Computed values

crystal & space group & case & method & remark & result \\
\hline
Fe$_4$Ti$_2$O$_9$ & P$\bar{1}$ & - & r2SCAN+U & - & hole effective mass at 12 degrees from the crystallographic a direction 8.6 m_0; hole effective mass m$_h$* at 15° from the (001) normal 15 m_0; hole effective mass m$_h$* at 10° from [010] 45 m_0 \\
CrAu$_{12}$In$_3$ & P4/mmm & - & DFT (r2SCAN) & - & density of states N(E) averaged over approximately E$_F$ ± 0.4 eV 0.342 states/eV per atom; spin polarization around the Fermi energy -1.16 %; largest on-site spin moment 4.026 μ_B \\
NbFe$_4$Al$_3$ & P4/mmm & - & DFT (r2SCAN) & - & net magnetization 0.00 μ_B/atom \\
Y$_{0.4}$O$_{0.6}$ glass & - & magnesium at an interstitial site (Mg$_\text{i}$) & hybrid DFT (HSE06) & this method failed its lab check; a learned potential made the glass & σ of ε(+2/+1) − E$_{VBM}$ over sites 0.25 eV; σ of ε(+1/0) − E$_{VBM}$ over sites 0.39 eV; σ of ε(+2/0) − E$_{VBM}$ over sites 0.28 eV \\
Ca$_5$Bi$_3$H & P6$_3$/mcm & - & r2SCAN+rVV10 shifted to the HSE06 gap & - & static index of refraction (electronic only) 3.35; high-frequency dielectric constant ε$_∞$ 11.2; real part of the complex refractive index at 589 nm 4.25; birefringence Δn at long wavelengths 0.135; 589 nm birefringence 0.056; energy at which direct absorption first reaches 1 per micrometre 1.17 eV \\
Ge$_6$HfSe$_8$ & R$\bar{3}$ & - & B3LYP & - & theoretical minimum direct band gap 2.276 eV \\
FeIn3 & P42/mnm & - & hybrid DFT (HSE06) & doubtful: a missing or small moment may come from starting with too little spin, or none & theoretical band gap 0.51 eV \\
TaRuPtPd & Pmmm & neutral oxygen at an interstitial site (O$_\text{i}$), 32 atoms per supercell & DFT (r2SCAN) & - & maximum atomic displacement in the host lattice 0.231 Å \\
La$_3$YSc$_4$O$_{12}$ & Pm & - & hybrid DFT (HSE06) & - & net magnetization 0.00 μ_B/atom \\
Sr$_6$TaO$_8$ & Fm$\bar{3}$m & - & hybrid DFT (HSE06) & doubtful: it includes the strain energy of another functional's geometry & E$_f$ -2.83 eV/atom \\
Rb$_6$MnTe$_4$ & P6$_3$mc & - & r2SCAN+rVV10 & - & theoretical smallest direct gap 1.79 eV; theoretical band gap with SOC 1.70 eV \\
CuGe2P3 & Imm2 & - & DFT (r2SCAN) & - & avg. on-site spring constant k of Cu 118 N/m; avg. on-site spring constant k of Ge 202 N/m; avg. on-site spring constant k of P 194 N/m \\
FePt$_3$Zn & C2/c & - & DFT (r2SCAN) & - & C$_{44}$ 70.2 GPa; C$_{55}$ 72.1 GPa; C$_{66}$ 80.4 GPa; C$_{15}$ 29.3 GPa; C$_{25}$ -35.3 GPa; C$_{35}$ 18.9 GPa \\
CaAu2F12 & C2 & - & r2SCAN and r2SCAN+rVV10 & - & refractive index with the optical electric field at polar angle 67° from the z-axis and azimuthal angle 0° from the x-axis 1.615; refractive index for polarisation parallel to the b-axis 1.619; refractive index with the optical electric field at polar angle 23° from the z-axis and azimuthal angle 180° from the x-axis 1.629 \\
Li4P2O7 & C2/c & - & DFT (r2SCAN) & - & theoretical band gap 6.36 eV \\
CaCrO$_4$ & I4$_1$/amd & - & DFT (r2SCAN) & - & net magnetization 0.00 μ_B/atom \\
C$_8$H$_2$F$_4$O$_4$ & C2/m & - & rVV10 & - & E$_f$ -0.89 eV/atom \\
W$_{0.25}$O$_{0.75}$ glass & - & arsenic-on-tungsten substitution (As$_\text{W}$), mean across sites & hybrid DFT (HSE06) & this method missed its lab check; a learned potential made the glass & vertical defect level above E$_v$, charge state 0 to -1 3.13 eV; vertical transition level (0 → -1), depth below the conduction band minimum 0.66 eV; vertical defect level above E$_v$, charge state -2 to -1 1.65 eV; vertical transition level (-2 → -1), depth below the conduction band minimum 2.09 eV; vertical defect level above E$_v$, charge state -3 to -2 0.96 eV; vertical transition level (-3 → -2), depth below the conduction band minimum 2.80 eV \\
monoclinic Lu$_2$O$_3$ & - & - & DFT (r2SCAN) & - & self-trapped electron level depth 2.08 eV; electron self-trapping energy 0.15 eV; Lu-centered electron polaron level depth 2.08 eV \\
La$_3$Mg$_3$Pt$_2$Au & P$\bar{6}$2m & - & DFT (r2SCAN) & - & Fermi-level density of states g(E$_F$) in the presence of SOC 0.75 per eV per atom \\
LiAgCoCl$_6$ & C2/c & - & r2SCAN+U & - & Co–Cl nearest-neighbor distance 2.27 Å; Li–Cl nearest-neighbor distance 2.44 Å; Ag–Cl nearest-neighbor distance 2.45 Å \\
Rb$_3$IrF$_6$ & C2/m & - & hybrid DFT (HSE06) & - & theoretical band gap 4.64 eV \\
XeF$_4$(100) [P2$_1$/c]/TiS$_2$(0001) [P$\bar{3}$m1] heterojunction & - & - & r2SCAN+rVV10 with HSE06 band edges & - & VBM of XeF$_4$ relative to TiS$_2$ -3.42 eV; CBM of XeF$_4$ relative to TiS$_2$ 0.61 eV \\
In in place of Ge at the interface of TiGe2(010) on Ge(001) & - & 1.24×10¹⁴ per cm² & hybrid DFT (HSE06) & an idealized interface; the same calculation in r2SCAN failed its lab check & n-type Schottky barrier height 0.68 eV; Schottky barrier height to p-type material, φ$_{Bp}$ 0.07 eV \\
Hf$_2$ON$_2$ & P1 & - & DFT (r2SCAN) & - & Hf–N nearest-neighbor distance 2.03 Å; Hf–O nearest-neighbor distance 2.07 Å \\
Pt4Au5P & Cmcm & - & DFT (r2SCAN) & - & calculated density 18.19 g/cm^3; signed distance to the hull of all other phases (positive above) 16 meV atom⁻¹; cohesive energy 4.46 eV/atom; DOS at the Fermi level 0.34 per eV per atom \\
ZnSe(110) [F$\bar{4}$3m]/ZnSnP$_2$(110) [I$\bar{4}$2d] heterojunction & - & - & r2SCAN+rVV10 & not checked against measurements & VBM of ZnSe relative to ZnSnP$_2$ -0.49 eV; CBM of ZnSe relative to ZnSnP$_2$ 0.00 eV \\
Cs$_2$CeO$_3$ & Cmc2$_1$ & - & DFT (r2SCAN) & - & c-axis hole effective mass 3.2 m_0; hole mass along the a-axis 10 m_0; hole effective mass along [010] 12 m_0 \\
Li5TaO5 & C2/m & - & DD-r2SCANH with spin-orbit coupling & - & energy by which the lowest direct gap exceeds the band gap with the DD-r2SCANH functional 0.07 eV \\
Ti$_2$NiB$_2$ & P4/mbm & - & BEEF-vdW & - & density of states N(E) averaged over approximately E$_F$ ± 0.4 eV 0.622 states/eV per atom \\
NaSnBrF$_2$ & P2$_1$/m & - & DFT (r2SCAN) & - & E above hull 11 meV atom⁻¹; cohesive energy 3.66 eV/atom; calculated density 4.17 g/cm^3; formation energy with SOC -2.169 eV/atom \\
NaSbP$_2$S$_6$ & P2$_1$/c & - & DFT (r2SCAN) & - & bulk modulus divided by modulus of rigidity 1.74; longitudinal sound velocity v$_L$ 3.50 km s⁻¹; speed of sound (transverse waves) 2.00 km s⁻¹; average sound velocity 2.22 km s⁻¹; Debye temp. 232 K; amorphous limit of the lattice thermal conductivity 0.51 W/(m K) \\